Computed values

Compound  Space group  Case  Functional  Remark  Result
montroydite (mercury oxide)  Pnma, No. 62  -  r2SCAN+rVV10  -  energy separation ΔE to the next valence band 0.00 eV
RbGaPaBr6  P-31c, No. 163  -  HSE  -  calculated minimum direct band gap 3.40 eV
Ti3Co2Au3  P-62m, No. 189  under 4 GPa pressure  PBEsol+DMFT  -  highest long-lived on-site d-electron moment in the paramagnetic (PM) phase 0.125 μB; largest unscreened (instantaneous) d-shell local moment 1.629 μB; effective mass enhancement 1.211
Fr2Au6Se3S  Cm, No. 8  -  optB86b-vdW  doubtful: it includes the strain energy of another functional's geometry  enthalpy of formation -0.41 eV per atom